Calculated properties

tetragonal PtSn5 (I4/mcm, No. 140) by r²SCAN -> interband part of Im ε(ω) at a photon energy of 3 eV 15, interband part of Im ε(ω) at a photon energy of 5 eV 5.0
tetragonal Fe5NiRh2 (I4/mmm, No. 139) by r²SCAN -> interband part of Im ε(ω) at a photon energy of 0.5 eV 54, interband part of Im ε(ω) at a photon energy of 0.75 eV 36, interband part of Im ε(ω) at a photon energy of 1 eV 41, interband part of Im ε(ω) at a photon energy of 1.25 eV 36, interband part of Im ε(ω) at a photon energy of 1.5 eV 27, interband part of Im ε(ω) at a photon energy of 2 eV 21
monoclinic Ti4Zn2In5 (P2/m, No. 10) by r²SCAN -> interband part of Im ε(ω) at a photon energy of 0.5 eV 52, interband part of Im ε(ω) at a photon energy of 0.75 eV 41, interband part of Im ε(ω) at a photon energy of 1 eV 38, interband part of Im ε(ω) at a photon energy of 1.25 eV 31, interband part of Im ε(ω) at a photon energy of 1.5 eV 26, interband part of Im ε(ω) at a photon energy of 2 eV 19
tetragonal Sc2ZnAl2 (P4/mbm, No. 127) by r²SCAN -> interband part of Im ε(ω) at a photon energy of 0.5 eV 61, interband part of Im ε(ω) at a photon energy of 0.75 eV 33, interband part of Im ε(ω) at a photon energy of 1 eV 31, interband part of Im ε(ω) at a photon energy of 1.25 eV 29, interband part of Im ε(ω) at a photon energy of 1.5 eV 27, interband part of Im ε(ω) at a photon energy of 2 eV 22
rhombohedral Fe4CoGa2 (R-3m, No. 166) by r²SCAN -> interband part of Im ε(ω) at a photon energy of 0.5 eV 43, interband part of Im ε(ω) at a photon energy of 0.75 eV 27, interband part of Im ε(ω) at a photon energy of 1 eV 17, interband part of Im ε(ω) at a photon energy of 1.25 eV 15, interband part of Im ε(ω) at a photon energy of 1.5 eV 17, interband part of Im ε(ω) at a photon energy of 2 eV 17
tetragonal Ca2YMgO (P4/mmm, No. 123) by r²SCAN -> interband part of Im ε(ω) at a photon energy of 3 eV 6.2, interband part of Im ε(ω) at a photon energy of 5 eV 2.5
monoclinic Mg3InSn2 (C2/c, No. 15) by r²SCAN -> interband part of Im ε(ω) at a photon energy of 3 eV 12, interband part of Im ε(ω) at a photon energy of 5 eV 2.3
orthorhombic Y6Rh2Al (Immm, No. 71) by r²SCAN -> interband part of Im ε(ω) at a photon energy of 0.5 eV 54, interband part of Im ε(ω) at a photon energy of 0.75 eV 44, interband part of Im ε(ω) at a photon energy of 1 eV 38, interband part of Im ε(ω) at a photon energy of 1.25 eV 31, interband part of Im ε(ω) at a photon energy of 1.5 eV 27, interband part of Im ε(ω) at a photon energy of 2 eV 19
Sc2InC (R-3m) by r²SCAN -> interband part of Im ε(ω) at a photon energy of 0.5 eV 39, interband part of Im ε(ω) at a photon energy of 0.75 eV 32, interband part of Im ε(ω) at a photon energy of 1 eV 19, interband part of Im ε(ω) at a photon energy of 1.25 eV 18, interband part of Im ε(ω) at a photon energy of 1.5 eV 13, interband part of Im ε(ω) at a photon energy of 2 eV 12
hexagonal Sc3PdPtIn3 (P-6, No. 174) by r²SCAN -> interband part of Im ε(ω) at a photon energy of 0.5 eV 51, interband part of Im ε(ω) at a photon energy of 0.75 eV 34, interband part of Im ε(ω) at a photon energy of 1 eV 43, interband part of Im ε(ω) at a photon energy of 1.25 eV 39, interband part of Im ε(ω) at a photon energy of 1.5 eV 29, interband part of Im ε(ω) at a photon energy of 2 eV 17
Y2Ir5InSi2 (P4/mbm) by r²SCAN -> interband part of Im ε(ω) at a photon energy of 3 eV 11, interband part of Im ε(ω) at a photon energy of 5 eV 9.2
orthorhombic AgAu6Ga (Amm2, No. 38) by r²SCAN -> interband part of Im ε(ω) at a photon energy of 3 eV 7.0, interband part of Im ε(ω) at a photon energy of 5 eV 4.8
rhombohedral Hf2AuP (R-3m, No. 166) by r²SCAN -> interband part of Im ε(ω) at a photon energy of 3 eV 15, interband part of Im ε(ω) at a photon energy of 5 eV 8.8
orthorhombic CaZn3Al2 (Cmcm, No. 63) by r²SCAN -> interband part of Im ε(ω) at a photon energy of 0.5 eV 34, interband part of Im ε(ω) at a photon energy of 0.75 eV 38, interband part of Im ε(ω) at a photon energy of 1 eV 36, interband part of Im ε(ω) at a photon energy of 1.25 eV 39, interband part of Im ε(ω) at a photon energy of 1.5 eV 48, interband part of Im ε(ω) at a photon energy of 2 eV 42
monoclinic LaCuAg2 (C2/c, No. 15) by r²SCAN -> interband part of Im ε(ω) at a photon energy of 3 eV 10, interband part of Im ε(ω) at a photon energy of 5 eV 6.1
tetragonal BaIrZnIn2 (P4/mmm, No. 123) by r²SCAN -> interband part of Im ε(ω) at a photon energy of 0.5 eV 2.5, interband part of Im ε(ω) at a photon energy of 0.75 eV 3.8, interband part of Im ε(ω) at a photon energy of 1 eV 6.3, interband part of Im ε(ω) at a photon energy of 1.25 eV 9.9, interband part of Im ε(ω) at a photon energy of 1.5 eV 13, interband part of Im ε(ω) at a photon energy of 2 eV 17
orthorhombic Sc4PtGaO (Cmcm, No. 63) by r²SCAN -> interband part of Im ε(ω) at a photon energy of 0.5 eV 17, interband part of Im ε(ω) at a photon energy of 0.75 eV 29, interband part of Im ε(ω) at a photon energy of 1 eV 27, interband part of Im ε(ω) at a photon energy of 1.25 eV 26, interband part of Im ε(ω) at a photon energy of 1.5 eV 23, interband part of Im ε(ω) at a photon energy of 2 eV 17
monoclinic CaAu3Si2 (C2/m, No. 12) by r²SCAN -> interband part of Im ε(ω) at a photon energy of 3 eV 10, interband part of Im ε(ω) at a photon energy of 5 eV 7.6
orthorhombic ordered Ba0.5Sr0.5Zn2 (Immm, No. 71) by r²SCAN -> interband part of Im ε(ω) at a photon energy of 0.5 eV 78, interband part of Im ε(ω) at a photon energy of 0.75 eV 40, interband part of Im ε(ω) at a photon energy of 1 eV 31, interband part of Im ε(ω) at a photon energy of 1.25 eV 22, interband part of Im ε(ω) at a photon energy of 1.5 eV 15, interband part of Im ε(ω) at a photon energy of 2 eV 7.4
cubic terbium trihydride by r²SCAN -> interband part of Im ε(ω) at a photon energy of 0.5 eV 14, interband part of Im ε(ω) at a photon energy of 0.75 eV 7.7, interband part of Im ε(ω) at a photon energy of 1 eV 6.2, interband part of Im ε(ω) at a photon energy of 1.25 eV 6.2, interband part of Im ε(ω) at a photon energy of 1.5 eV 7.2, interband part of Im ε(ω) at a photon energy of 2 eV 14
Y2Cu2Bi (P4/mbm) by r²SCAN -> interband part of Im ε(ω) at a photon energy of 0.5 eV 22, interband part of Im ε(ω) at a photon energy of 0.75 eV 35, interband part of Im ε(ω) at a photon energy of 1 eV 38, interband part of Im ε(ω) at a photon energy of 1.25 eV 35, interband part of Im ε(ω) at a photon energy of 1.5 eV 26, interband part of Im ε(ω) at a photon energy of 2 eV 21
orthorhombic BaRh2B2 (Fddd, No. 70) by r²SCAN -> interband part of Im ε(ω) at a photon energy of 0.5 eV 29, interband part of Im ε(ω) at a photon energy of 0.75 eV 31, interband part of Im ε(ω) at a photon energy of 1 eV 22, interband part of Im ε(ω) at a photon energy of 1.25 eV 14, interband part of Im ε(ω) at a photon energy of 1.5 eV 12, interband part of Im ε(ω) at a photon energy of 2 eV 18
tetragonal CaAg2Ge (P4/nmm, No. 129) by r²SCAN -> interband part of Im ε(ω) at a photon energy of 3 eV 9.0, interband part of Im ε(ω) at a photon energy of 5 eV 5.6
orthorhombic BaLa3Te4 (Cmmm, No. 65) by r2SCAN+rVV10 -> interband part of Im ε(ω) at a photon energy of 0.5 eV 9.2, interband part of Im ε(ω) at a photon energy of 0.75 eV 2.4, interband part of Im ε(ω) at a photon energy of 1 eV 1.6, interband part of Im ε(ω) at a photon energy of 1.25 eV 2.2, interband part of Im ε(ω) at a photon energy of 1.5 eV 2.5, interband part of Im ε(ω) at a photon energy of 2 eV 2.5